First-principles data

Tb2CoGeO6 (space group P21/c) / hybrid DFT (HSE06) (remark: 4f levels left out) / calculated minimum vertical gap between the valence and conduction bands 4.33 eV / calculated energy gap including spin-orbit interaction 4.29 eV
CN4Si2 (space group P6_3/m, #176) / hybrid DFT (HSE06) / calculated minimum vertical gap between the valence and conduction bands 3.75 eV
C28H16Br4N4 (space group P-1, #2) / hybrid DFT (HSE06) / calculated minimum vertical gap between the valence and conduction bands 2.77 eV / calculated energy gap including spin-orbit interaction 2.63 eV
AgCrCuF6 (space group C2/c, #15) / r2SCAN+U / calculated minimum vertical gap between the valence and conduction bands 1.36 eV